| Formula | Space group | Case | Theory | Result |
|---|---|---|---|---|
| Ni₉Mn₂Zr | P4/mmm, no. 123 | - | r²SCAN | normalized volume derivative of the magnetic moment, (V/M)(dM/dV) 0.82; modulus of hydrostatic compression 182 GPa |
| TlAlGeS3 | P21/m | As on Ge's site, in the growth that favours it most | r2SCAN with HSE06 band edges | defect formation energy at mid-gap 1.20 eV |
| Zn₂LaCa₂Ge₂ | R3̄m, no. 166 | - | r2SCAN+rVV10 | real permittivity ε′ at 633 nm 2.3; imaginary part of the dielectric function at 633 nm 17 |
| Cr₂GeN | Cmcm, no. 63 | - | r²SCAN | E_form -0.4 eV atom⁻¹ |